Calculated properties

When Ni on TiO2 is measured, the work of adhesion is 1.76 J/m² (liquid metal, sessile drop). Ni(001) on TiO2(100) (rutile structure) was studied in r²SCAN+rVV10 (remark: this method failed a lab check: a work of adhesion's change between two substrates), where its interfacial cleavage energy equals 1.48 J/m2, its min(W_sep, 2γ_metal) equals 1.48 J/m2 and its Young–Dupré contact angle equals 119 degrees.
orthorhombic Ir2Si(001) deposited on rhombohedral Sb2TeSe2(0001) was studied in r²SCAN+rVV10 (remark: this method failed a lab check: work of separation), where its work of separation (WoS) equals 1.19 J/m2.
Within r²SCAN+rVV10, the interface between Pd(001) and Ta-terminated Ta2N(10−11) (ε-Fe2N structure) (remark: this method failed its lab check) is found to have an interfacial cleavage energy of 5.32 J/m2, a min(W_sep, 2γ_metal) of 4.20 J/m2 and a Young–Dupré contact angle of 0 degrees.
Within r²SCAN+rVV10, rhombohedral BaSnF6(10-10) deposited on orthorhombic ZrO2(100) is found to have a work of separation (WoS) of 1.39 J/m2, a shortest interatomic distance across the interface of 2.01 Å and an interfacial dipole energy of -0.37 eV.
Within r²SCAN+rVV10, cubic Pt(100) deposited on cubic Ti3AlC(100) is found to have a work of separation (WoS) of 5.23 J/m2, a shortest interatomic distance across the interface of 2.43 Å and a ΔΦ (Pt relative to Ti3AlC) of 2.04 eV.
Within r²SCAN+rVV10, I4/m Ti5Se4(110) on F-43m CdS(110) (remark: this method failed a lab check: work of separation) is found to have a work of separation (WoS) of 0.57 J/m2.
Within r²SCAN+rVV10, the interface between Pd(111) and Sn-terminated CaSnO3(010) (orthorhombic perovskite structure) (remark: this method failed a lab check: a work of adhesion's change between two substrates) is found to have an interfacial cleavage energy of 1.89 J/m2, a min(W_sep, 2γ_metal) of 1.89 J/m2 and a Young–Dupré contact angle of 90 degrees.
Within r²SCAN+rVV10, P4/nmm BiOCl(001) on Pm-3m KTaO3(100) is found to have a work of separation (WoS) of 0.193 J/m2, a shortest interatomic distance across the interface of 3.35 Å and an interfacial dipole energy of 0.184 eV.
Within r²SCAN+rVV10, hexagonal Ti(0001) deposited on hexagonal WSe2(0001) (remark: this method failed a lab check: work of separation) is found to have a work of separation (WoS) of 1.47 J/m2.
Within r²SCAN+rVV10, rhombohedral Ge4As2Te7(0001) deposited on monoclinic V2O5(001) is found to have a work of separation (WoS) of 0.41 J/m2, a shortest interatomic distance across the interface of 2.90 Å and an interfacial dipole energy of -2.66 eV.
Within r²SCAN+rVV10, cubic Ta(110) deposited on orthorhombic GeSe(100), fit 2 (remark: this method failed a lab check: work of separation) is found to have a work of separation (WoS) of 2.75 J/m2.
orthorhombic Ca2SnO4(111) deposited on tetragonal AgAuF4(101) was studied in r²SCAN+rVV10, where its work of separation (WoS) equals 0.968 J/m2, its shortest interatomic distance across the interface equals 1.99 Å and its interfacial dipole energy equals -1.59 eV.